First-principles data

Be2GeO7Pm2 [#113] | r²SCAN | mean atomic volume: 12 A^3/atom
Sb2Se2Te [#160], Se-on-Te antisite, in the growth that favours it most | r2SCAN+rVV10 with HSE06 band edges | formation energy (charge 0, Fermi level at VBM): 0.10 eV
P4/mbm Ta3B2(100) on P42/mnm TiO2(110) | r2SCAN+rVV10 | shortest film–substrate distance: 1.46 Å | interfacial dipole energy: -0.980 eV
zirconium tantalum germanide Zr2TaGe2 [#127] | r²SCAN | EFG tensor eigenvalue V_zz for Zr: -4.18 ×10²¹ V/m² | η of the EFG at Zr: 0.61 | magnitude of e²qQ/h at the Zr site: 17.8 MHz | max. NQR freq. (Zr): 5.02 MHz | EFG tensor eigenvalue V_zz for Ta: 0.57 ×10²¹ V/m² | η of the EFG at Ta: 0.00
Ta4AlC3(0001)/RbAgO(110) | r2SCAN+rVV10 | shortest film–substrate distance: 2.10 Å | interfacial dipole energy: 3.01 eV
copper zinc fluoride Cu3ZnF7 [#160] | r²SCAN | heat of formation: -1.8 eV/atom
YNbPt2Sn2 [Pmn21] | r²SCAN | Y 4d orbital occupancy per atom: 2.2 | normalized first moment of the occupied Y 4d projected density of states about the VBM: -2.39 eV | Nb 4d orbital occupancy per atom: 4.1 | normalized first moment of the occupied Nb 4d projected density of states about the VBM: -2.47 eV | Pt 5d orbital occupancy per atom: 8.9 | normalized first moment of the occupied Pt 5d projected density of states about the VBM: -3.94 eV
C5H5N5O [P21/c] | HSE06 | theoretical minimum direct band gap: 4.33 eV | bandgap calculated with spin–orbit coupling (SOC): 4.33 eV
magnesium cadmium selenide MgCd2Se3 [#44] | r2SCAN and r2SCAN+rVV10 | highest polar longitudinal optical phonon frequency: 308 1/cm
barium gallium uranium chloride BaGa2UCl8 [#47] | r2SCAN+rVV10 | U spin moment magnitude (with SOC): 1.81 Bohr magnetons | spin contribution to the total magnetic moment with SOC: 1.91 μB per formula unit
Bi2BrLaO4 [#123], -0.8% uniaxial strain along [100] | r2SCAN+D3(BJ)-ATM | ΔE vs. the undeformed cell: 0.438 meV/atom | σ_uniaxial (tensile > 0): -0.951 GPa
Br3CuPb3Se4Si (11-21) surface [#173] | r²SCAN | specific surface energy: 0.3 J/m^2